Calculated properties

Within DFT (r2SCAN), Pb4CdSTe4 (space group R3m) is found to have a lowest optical phonon at the zone centre (negative if imaginary) of 23.87 cm⁻¹.
Ni2CuIn4 (space group R-3m) was studied in DFT (PBEsol), where its lowest optical phonon at the zone centre (negative if imaginary) equals 74.04 cm⁻¹.
Within SevenNet-l3i5 (machine-learned potential), WAu4 (space group I4/mmm) (remark: doubtful: it relaxed to a cell whose proportions differ from the given one's by over 8%) is found to have a lowest optical phonon at the zone centre (negative if imaginary) of 26.37 cm⁻¹.
Within DFT (PBEsol), TiMo2TaSi4 (space group Pmm2) (-1.5% [010] uniaxial strain) is found to have a lowest optical phonon at the zone centre (negative if imaginary) of 67.08 cm⁻¹.
Y5LuN6 (space group C2/m) was studied in DFT (r2SCAN), where its lowest optical phonon at the zone centre (negative if imaginary) equals 120.1 cm⁻¹, its mean lattice thermal conductivity at 300 K equals 11.72 W/(m K) and its mean lattice thermal conductivity at 300 K with a single isotope of each element equals 11.72 W/(m K).
Within r2SCAN+D3(BJ), C2H4O2SSe (space group Pc) (at 6 GPa) is found to have a lowest optical phonon at the zone centre (negative if imaginary) of 45.56 cm⁻¹.
Within vdW-DF-cx, BaSrS2O8 (space group R-3) (P = 15 GPa) is found to have a lowest optical phonon at the zone centre (negative if imaginary) of -76.21 cm⁻¹.
Within DFT (PBEsol), Zr4B2SbS (space group P-6m2) is found to have a lowest optical phonon at the zone centre (negative if imaginary) of 88.78 cm⁻¹ and an electron-phonon coupling constant λ of 0.258.